Computed values

Crystal	Symmetry	Functional	Remark	Excess enthalpy over a mechanical mixture of P63/mmc NiSn and P63/mmc NiIn [meV/atom]
intermetallic Ni2InSn	P-6m2	PBEsol	doubtful	-4.808